DFT results

Rb3Pa2Se5Cl2 [I4/mmm, tetragonal] by r2SCAN+rVV10 => volume of the conventional unit cell (24 atoms) 834.5 Å³
Mo2CoCu [Pmm2, orthorhombic] by PBEsol => volume of the conventional unit cell 51.50 Å³, number of atoms in the cell 4
CaSr3Pd [Fmm2, orthorhombic] by PBEsol => cell volume (Z = 4) 828.1 Å³, volume per atom 41.41 Å³
ordered Na0.25Rb0.75H [C2, monoclinic] by PET-MAD-S 1.6 (machine-learned potential) => volume of the unit cell (32 atoms) 745.9 Å³